DFT (r2SCAN) run on GaRhV6 [Pm-3] finished: computed VBM–CBM gap = 0.00 eV
DFT (r2SCAN) run on PdIr5W2 [Amm2] finished: computed VBM–CBM gap = 0.00 eV
GW (G₀W₀@r2SCAN) run on NiCuBa2O4 [C2/m], (001)-plane biaxial strain: -3%, cell clamped out of plane finished: computed VBM–CBM gap = 2.01 eV
hybrid DFT (HSE06) run on NaTmGeO4 [Pnma] (remark: 4f levels left out) finished: computed VBM–CBM gap = 5.55 eV
mBEEF run on Lu2Ti2O7 (lutetium titanate) [C2/m], -3% [001] uniaxial strain finished: computed VBM–CBM gap = 4.32 eV
r2SCAN+U run on NiThP2O8 [P-3m1] finished: computed VBM–CBM gap = 4.66 eV
hybrid DFT (HSE06) run on ZnAgCl3 [C2/c] finished: computed VBM–CBM gap = 3.76 eV
hybrid DFT (HSE06) run on C24H32CuN8O4S2 [P-1] finished: computed VBM–CBM gap = 3.70 eV